Computed values

| Compound | Space group | Theory | Result |
|---|---|---|---|
| H₆K₂S₆Sn | R-3 | r2SCAN+rVV10 | exfoliation energy 16.7 meV/Å^2; energy per atom required to isolate a layer from the bulk 57 meV/atom; IE (monolayer) 5.89 eV; single-layer electron affinity 2.77 eV |
| F₂ORe | C2/m | r2SCAN+rVV10 | exfoliation energy 18.0 meV/Å^2; energy per atom required to isolate a layer from the bulk 45 meV/atom; monolayer density of states at the Fermi level 0.15 per eV per atom; Φ_monolayer 7.17 eV; monolayer thickness excluding van der Waals radii 4.57 Å |
| 1T-S₂V | - | r2SCAN+rVV10 | exfoliation energy 23.7 meV/Å^2 |
| AcIZn | P-3m1 | r2SCAN+rVV10 | exfoliation energy 12.4 meV/Å^2; energy per atom required to isolate a layer from the bulk 37 meV/atom; IE (monolayer) 4.19 eV |
| Ba₃RhZn | Pmmn | r2SCAN+rVV10 | exfoliation energy 41.0 meV/Å^2; energy per atom required to isolate a layer from the bulk 272 meV/atom; monolayer density of states at the Fermi level 0.88 per eV per atom; Φ_monolayer 2.08 eV; monolayer thickness excluding van der Waals radii 4.07 Å |
| B₆CdH₁₂N₄O₁₀ | Fdd2 | r2SCAN+rVV10 | exfoliation energy 68.5 meV/Å^2; energy per atom required to isolate a layer from the bulk 88 meV/atom; exfoliation energy without layer relaxation 85.2 meV/Å^2; IE (monolayer) 3.91 eV; single-layer electron affinity 0.48 eV |
| I₃Ir₂La₄ | P-3m1 | r2SCAN+rVV10 | exfoliation energy 15.08 meV/Å^2 |